Simulation summary

HfCoP (space group Pnma) by r2SCAN meta-GGA -> mean atomic volume 13.4 Å³ per atom
tetragonal intermetallic ErMgSn (space group I4/mmm) by r2SCAN meta-GGA -> mean atomic volume 24.9 Å³ per atom
monoclinic sodium gold phosphide NaAuP (space group C2/m) by r2SCAN meta-GGA -> mean atomic volume 21.6 Å³ per atom
tetragonal beryllium zinc sulfide BeZnS2 (space group P-4m2), -1.5% axial strain in the [001] direction by PET-OMat-S (machine-learned potential) -> mean atomic volume 17.1 Å³ per atom